| Compound | Symmetry | Functional | Result |
|---|---|---|---|
| TiTaN3 | Cmcm | r2SCAN | volume of the unit cell 496.8 Å³; number of atoms in the cell 40 |
| B2NSb | P3m1 | PET-OMat-S (machine-learned potential) | volume of the conventional unit cell 48.07 Å³; number of atoms in the cell 4 |